F7GaNa2Ni in Imma; HSE06 hybrid DFT; electronic permittivity: 2.02; refractive index: 1.42; birefringence: 0.015; reflectance below the gap: 0.030; electronic polarisability: 8.17 Å³ per formula unit
InIr2Si2 in I4/mmm; r2SCAN meta-GGA; states at the Fermi level: 0.29 per eV per atom
Ga2Se2Te in Cc; r2SCAN and r2SCAN+rVV10 (remark: signs depend on the cell's orientation); Pockels coefficient (r53): 0.93 pm/V; Pockels coefficient (r62): 0.50 pm/V; Pockels coefficient (r21): 0.45 pm/V; Pockels coefficient (r31): -0.11 pm/V
Au2BaS2Se2Sn in C2; DFT (PBEsol); volume: 26.7 Å³/atom
LiSrAs in Pnma; r2SCAN meta-GGA; isochoric specific heat at 298 K: 0.408 J/(g K)
As2Au2La in Cmcm; r2SCAN meta-GGA; field gradient Vzz (La): 0.52 ×10²¹ V/m²; quadrupole coupling size (La): 2.61 MHz; highest NQR line (La): 0.558 MHz
ZnGa2GeN4 in I-42m, electrons; r2SCAN + SOC; highest power factor over relaxation time (300 K): 1.7 ×10¹⁰ W/(m K² s); highest power factor over relaxation time (600 K): 4.7 ×10¹⁰ W/(m K² s); highest power factor over relaxation time (900 K): 8.5 ×10¹⁰ W/(m K² s)
InMgY in P-62m, p-type transport; r2SCAN + SOC (remark: The undoped crystal's own electrons and holes change the coefficient by 10 μV/K or more up to 10²⁰ per cm³ at 300 K, up to 10²¹ at 600 K and up to 10²¹ at 900 K, and the second set's often at heavier doping and lower temperature too. Those values, of which some even have their sign reversed, hang on the overlap, and on giving electrons and holes the same relaxation time. r2SCAN can close a real gap. HSE06 gives these bands no gap); highest power factor over relaxation time (300 K): 3.7 ×10¹⁰ W/(m K² s); highest power factor over relaxation time (600 K): 8.7 ×10¹⁰ W/(m K² s); highest power factor over relaxation time (900 K): 11 ×10¹⁰ W/(m K² s)
ClCuSe2 in P2_1/c; r2SCAN+rVV10; computed layer band gap: 0.94 eV; computed layer least direct gap: 1.21 eV
AuS3SeSn2 in R-3m; r2SCAN+rVV10; electrons per atom (filled shells, Au 5d): 9.6; band centre from the valence band top (filled shells, Au 5d): -3.64 eV; electrons per atom (filled shells, Sn 5s): 1.4; band centre from the valence band top (filled shells, Sn 5s): -7.34 eV; electrons per atom (filled shells, Sn 5p): 1.9; electrons per atom (filled shells, Se 4p): 4.5
BaNi2Ge2 in Cmcm; r2SCAN meta-GGA; unscreened plasma energy of free electrons: 2.96 eV; least unscreened plasma energy over polarisations: 2.69 eV; lowest plasmon: 12.18 eV; plasmonic quality −ε1/ε2 at 633 nm: 0.18; sunlight absorbed by an opaque piece: 50 %; daylight through a 10 nm film: 38 %
O2PtRb in Cmcm; r2SCAN meta-GGA; mean Bader basin volume (Rb): 27.3 Å³; mean Bader basin volume (Pt): 24.3 Å³; mean Bader basin volume (O): 15.6 Å³
CuNa3NbO12Ta3 in R3; HSE06 hybrid DFT; computed band gap with spin-orbit coupling: 2.28 eV
InLa15Mo8O48 in Cm; HSE06 hybrid DFT; magnetic moment: 0.00 μB/atom
CaCl5KSn in C2/c; r2SCAN+rVV10; formation energy: -2.03 eV/atom
La8P3S5 in R-3m; r2SCAN+rVV10; colour CIELAB (L*): 45; colour CIELAB (a*): -10; colour CIELAB (b*): -21; colour CIELAB (C*): 23
MgRhZr2 in P4mm; r2SCAN meta-GGA; field gradient Vzz (Mg): -0.21 ×10²¹ V/m²; field gradient's asymmetry (Mg): 0.00; quadrupole coupling size (Mg): 1.03 MHz; highest NQR line (Mg): 0.310 MHz; field gradient Vzz (Rh): -3.74 ×10²¹ V/m²; field gradient's asymmetry (Rh): 0.00
CuGa2Ir3Mg3 in P-62m; r2SCAN meta-GGA; quadrupole coupling size (Cu): 34.9 MHz; highest NQR line (Cu): 17.4 MHz; field gradient Vzz (Ga): 4.12 ×10²¹ V/m²; field gradient's asymmetry (Ga): 0.00; quadrupole coupling size (Ga): 17.0 MHz; highest NQR line (Ga): 8.52 MHz
Cl6MnNaSc in P312; r2SCAN+rVV10; formation energy: -2.17 eV/atom
Cr2FeC2 in Cmcm; r2SCAN meta-GGA; field gradient Vzz (Cr): 2.82 ×10²¹ V/m²; field gradient's asymmetry (Cr): 0.24; quadrupole coupling size (Cr): 10.2 MHz; highest NQR line (Cr): 5.17 MHz; field gradient Vzz (Fe): -2.01 ×10²¹ V/m²; field gradient's asymmetry (Fe): 0.01
ordered SrMg0.5Zn0.5 in P4/mmm; r2SCAN meta-GGA; quadrupole coupling size (Mg): 0.694 MHz; highest NQR line (Mg): 0.208 MHz; field gradient Vzz (Zn): 0.09 ×10²¹ V/m²; field gradient's asymmetry (Zn): 0.00; quadrupole coupling size (Zn): 0.256 MHz; highest NQR line (Zn): 0.077 MHz
CeEuCuTeSe2 in Cmcm; r2SCAN+rVV10; magnetic moment: 1.33 μB/atom
BaK4O18V6 in R3c; r2SCAN meta-GGA; mean Bader basin volume (K): 20.4 Å³; mean Bader basin volume (Ba): 23.4 Å³; mean Bader basin volume (V): 7.7 Å³; mean Bader basin volume (O): 18.1 Å³
Ge4Pt2Sr3 in C2/m; r2SCAN meta-GGA; computed band gap: 0.00 eV
Mo2WZr in Fm-3m; HSE06 hybrid DFT; computed band gap: 0.00 eV
C20H26FNO2 in P1; r2SCAN+rVV10; electron effective mass: 11.00 m_e
Zr4AlGe7 in I-4m2; r2SCAN meta-GGA; shear modulus: 83.3 GPa; Young's modulus: 202 GPa; Poisson ratio: 0.21; density: 6.87 g/cm³; hydrostatic bulk modulus: 116 GPa; universal anisotropy index: 0.21
CaIrSi in Pnma, spin-orbit: if heavy; the bands' velocities (r2SCAN, with PBEsol's spin-orbit correction); plasma energy in r2SCAN, with any correction for spin-orbit coupling: 3.02 eV
Bi6MoO12 in R-3, CB electrons; r2SCAN + SOC; Seebeck coefficient at 300 K (doping 1e+18 per cm³): -538 μV/K; Seebeck coefficient at 300 K (doping 1e+19 per cm³): -346 μV/K; Seebeck coefficient at 300 K (doping 1e+20 per cm³): -193 μV/K; Seebeck coefficient at 300 K (doping 1e+21 per cm³): -96 μV/K
ordered Mg0.6Zn0.4O in Immm; r2SCAN meta-GGA; computed least direct gap: 3.19 eV
B24CMg2 in P-4n2, calculated at 600 K; r2SCAN meta-GGA; frequency below which heat is carried in 100 nm grains (50%): 235 cm-1; frequency below which heat is carried in 100 nm grains (90%): 506 cm-1
Y6ReO12 in R-3; r2SCAN meta-GGA; hole mass (in the ab plane): 28 m_e; hole mass (along c): 6.0 m_e